Computed values

Q: What does TASK give for MnNaKH6 (F-43m) (remark: another spin order may be lower)?
A: The net moment is 3.00 μB/formula unit.

Task: estimate the vdW-DF-cx result for SnBaAg2S4 (I222).
Answer: total spin moment 0.00 μB per formula unit

Q: What does r²SCAN0 give for C14 Mn2Sc (P63/mmc)?
A: The magnetic moment per formula unit is 0.02 μB.

Q: What does r²SCAN+rVV10 give for NiCaBa (P21/m)?
A: The net moment is 0.00 μB/formula unit.

Task: estimate the r²SCAN result for ScBiSe (P4/nmm).
Answer: net magnetic moment 0.00 μB per formula unit

Task: estimate the GGA-PBE result for Au3Tm (Cmcm) (remark: 4f moments left out).
Answer: magnetic moment 0.00 μB/formula unit

Q: What does SCAN give for Fe3NiB2 (Fmm2)?
A: The net moment m per formula unit is 7.14 μB.

Task: estimate the r²SCAN+rVV10 result for RuBiO5 (P1).
Answer: total spin moment 0.00 μB per formula unit

Task: estimate the GGA-PBE result for ScLiS2 (R-3m).
Answer: net moment per formula unit 0.00 μB

Q: What does r²SCAN give for CrV2O4 (I41md)?
A: The total magnetic moment is 0.00 μB per formula unit.

Q: What does PBE0 give for ZnZrP2O8 (I-4m2)?
A: The total magnetic moment is 0.00 μB per formula unit.

Q: What does LAK give for Ni2Pt3CoFe2 (Pmmm) (remark: another spin order may be lower)?
A: The total spin moment per formula unit is 11.20 μB.

Q: What does r²SCAN+rVV10 give for β-Mo2N?
A: The net magnetic moment is 0.00 μB/formula unit.

Q: What does GGA-PBEsol give for CoKCs2F6 (Fm-3m) (remark: other calculations of this phase find no net moment)?
A: The magnetic moment is 4.0 μB per formula unit.

Q: What does HSE give for NpP (Fm-3m)?
A: The total magnetic moment per formula unit is 3.70 μB.

Q: What does r²SCAN give for PdCuNi5Ir (Immm) (remark: doubtful; another spin order may be lower)?
A: The total magnetic moment is 4.08 μB per formula unit.

Task: estimate the r²SCAN+rVV10 result for CuInSiS4 (I-4).
Answer: magnetic moment per formula unit 0.00 μB

Q: What does r²SCAN give for Y2Cr4Ga3N3 (C2/c)?
A: The total spin moment per formula unit is 0.00 μB.

Q: What does r²SCAN+rVV10 give for NiP4F12 (I-43m)?
A: The magnetic moment is 0.00 μB/formula unit.

Task: estimate the r²SCAN result for AlNbCo2 (P63/mmc).
Answer: net moment m per formula unit 0.00 μB

Q: What does MGGAC give for Sn2VS5Se (Cm) (remark: another spin order may be lower)?
A: The magnetic moment is 1.00 μB/formula unit.

Task: estimate the r²SCAN result for LiMnS2 (Pnnm).
Answer: net magnetic moment 0.00 μB per formula unit

Task: estimate the r²SCAN result for FePd6Au (P4/mmm).
Answer: magnetic moment per formula unit 5.29 μB

Task: estimate the r²SCAN result for RuTiSr3O7 (I4mm).
Answer: net magnetic moment 2.00 μB/formula unit